MnCoB (Fmmm) by DFT-PBE -> site magnetic moment (max.) 1.17 Bohr magnetons, saturation magnetization 0.99 T, absolute spin polarisation at the Fermi level 15 %, energetic preference for ferromagnetism over the lowest-lying alternative ordering 43 meV per magnetic atom
Li3Cr3TiO8 (R-3m) by DFT (r2SCAN) -> site magnetic moment (max.) 2.39 Bohr magnetons, saturation magnetization 0.00 T, energetic preference for ferromagnetism over the lowest-lying alternative ordering -43 meV per magnetic atom
tetragonal KTiF$_4$ (P4/mmm) by r²SCAN+U -> site magnetic moment (max.) 0.70 Bohr magnetons, saturation magnetization 0.00 T, energetic preference for ferromagnetism over the lowest-lying alternative ordering -26.1 meV per magnetic atom
rhombohedral BaCo$_{12}$B$_6$ (R$\bar{3}$m) by DFT (r2SCAN) -> site magnetic moment (max.) 1.36 Bohr magnetons, saturation magnetization 0.61 T, absolute spin polarisation at the Fermi level 9 %, energetic preference for ferromagnetism over the lowest-lying alternative ordering 39 meV per magnetic atom